Formula	Symmetry	System	Theory	Result	observed
Ga2RuTh	Cmcm	-	DFT (PBE)	ρ_calc 9.98 g cm⁻³; formation energy ΔEcp relative to the most competing phases 17 meV per atom; energy of cohesion 5.13 eV/atom; DOS at EF 0.54 per eV per atom	-
CuRbF4	I4/mcm	double counting: following, kelvin: 600	PBEsol+DMFT at 600 K	magnetic-ion share of the DMFT DOS at the gap edge where that share is smaller (0 if gapless or if a wide band sets the gap) 37 %	-
cubic MnZrF6	Fm-3m	-	DFT (r2SCAN)	ρ_calc 3.10 g cm⁻³; energy of cohesion 5.38 eV/atom	density = 3.177 g/cm³ (cubic, ordered ReO3 type, X-ray density)
thorium oxycarbonate (ThO(CO3))	Amm2	-	hybrid DFT (HSE06)	volume 11.7 Å3/atom	-